Simulation summary

Formula; Symmetry; observed; Theory; Result
MnI2·2H2O; C2/m; MnI2(H2O)2 (phase not stated): formation enthalpy = -201.4 kcal/mol, or -0.9704 eV/atom (298 K); r2SCAN+U+rVV10; "energy above the convex hull 0.0 meV atom⁻¹; mass per unit volume 3.66 g/cm³; E_form (SOC) -1.007 eV/atom"
Cs3Na2PuBr9; P-3m1; -; r2SCAN+rVV10; "energy above the convex hull 46 meV atom⁻¹; cohesive energy of the solid 3.29 eV/atom; mass per unit volume 4.34 g/cm³; E_form (SOC) -1.859 eV/atom"
monoclinic C₁₅H₁₄BrN; Cc, monoclinic; -; r2SCAN+rVV10; "energy above the convex hull 206 meV atom⁻¹; cohesive energy of the solid 5.00 eV/atom; mass per unit volume 1.55 g/cm³"
Na3Y(BO3)2; P21/c; -; r²SCAN; "energy above the convex hull 0.0 meV atom⁻¹; cohesive energy of the solid 5.76 eV/atom; mass per unit volume 3.15 g/cm³"
monoclinic Mn₄O₇F; Cc, monoclinic; -; r2SCAN+U; "energy above the convex hull 51 meV atom⁻¹; mass per unit volume 5.09 g/cm³"
monoclinic K₂CoCl₄ (potassium tetrachlorocobaltate(II)); P2₁/c, monoclinic; -; r2SCAN+U+rVV10; "energy above the convex hull 2 meV atom⁻¹; mass per unit volume 2.42 g/cm³"
monoclinic NaPaBr₄; C2/m, monoclinic; -; r2SCAN+rVV10; "energy above the convex hull 68 meV atom⁻¹; cohesive energy of the solid 3.94 eV/atom; mass per unit volume 5.01 g/cm³; E_form (SOC) -1.609 eV/atom"
monoclinic Hg₃S₂ICl; C2/m, monoclinic; density = 7.13 g/cm³ (monoclinic, calculated from X-ray cell); r2SCAN+rVV10; "energy above the convex hull 17 meV atom⁻¹; cohesive energy of the solid 2.00 eV/atom; mass per unit volume 6.98 g/cm³; E_form (SOC) -0.410 eV/atom"
Fr2NaMoF6; Fm-3m; -; r2SCAN+U; "energy above the convex hull 0.0 meV atom⁻¹; mass per unit volume 6.23 g/cm³; E_form (SOC) -2.982 eV/atom"
orthorhombic FeGeF₄; Pmn2₁, orthorhombic; -; r2SCAN+U; "energy above the convex hull 142 meV atom⁻¹; mass per unit volume 3.92 g/cm³"
InSnS3; P-31m; -; r2SCAN+rVV10; "energy above the convex hull 156 meV atom⁻¹; cohesive energy of the solid 3.56 eV/atom; mass per unit volume 4.46 g/cm³; E_form (SOC) -0.490 eV/atom"
trigonal Na₃RuO₅; P3₁21, trigonal; -; r²SCAN; "energy above the convex hull 20 meV atom⁻¹; cohesive energy of the solid 4.04 eV/atom; mass per unit volume 3.58 g/cm³"